Task: estimate the SevenNet-0 (machine-learned potential) result for Sn1 Y1 Zr1 [P4/nmm, tetragonal] (in the YZrBi lattice).
Answer: lowest optical phonon at the zone centre (negative if imaginary) 60.51 cm⁻¹

Q: What does r2SCAN give for CrSi2 [Fddd] (at 600 K)?
A: The median free path (heat carriers) is 10 nm, the median speed (heat carriers) is 4.3 km/s and the median lifetime (heat carriers) is 2.9 ps.

Q: What does r2SCAN+rVV10 with HSE06 band edges give for a P-on-Sn antisite defect in cadmium tin phosphide chalcopyrite (at the defect's most favorable μ limit) (remark: further charges may be stable)?
A: The formation energy with Fermi level at valence band top (charge +1) is 0.30 eV, the formation energy with Fermi level at valence band top (charge 0) is 1.50 eV and the formation energy with Fermi level at valence band top (charge -1) is 3.07 eV.

Task: estimate the r2SCAN+rVV10 with HSE06 band edges result for NiSi(001) [Pnma] on top of NaCl(100) [Fm-3m] (remark: this method failed a lab check: a barrier's change between two metals on one substrate).
Answer: electron barrier 2.32 eV and hole barrier 4.37 eV

Task: estimate the r2SCAN result for Sc4AgAuGa2 [R-3m].
Answer: bulk modulus 94 GPa

Task: estimate the r2SCAN result for Co13 Ir2 [P-1, triclinic].
Answer: formation energy 0.02 eV per atom

Q: What does HSE06 give for N on O's site next to N on O's site in rutile GeO2 [P42/mnm]?
A: The net spin moment (charge +3) is 1 μB, the net spin moment (charge +2) is 0 μB, the net spin moment (charge 0) is 2 μB, the net spin moment (charge -1) is 1 μB and the net spin moment (charge -2) is 0 μB.

Task: estimate the r2SCAN with HSE06 band edges result for a Ge vacancy in As1 Be2 Ge2 P3 [C2, monoclinic] (at the defect's most favorable μ limit) (remark: further charges may be stable).
Answer: formation energy with Fermi level at valence band top (charge +2) 2.27 eV, formation energy with Fermi level at valence band top (charge +1) 1.66 eV, formation energy with Fermi level at valence band top (charge 0) 1.90 eV, formation energy with Fermi level at valence band top (charge -2) 5.52 eV and formation energy with Fermi level at valence band top (charge -3) 7.19 eV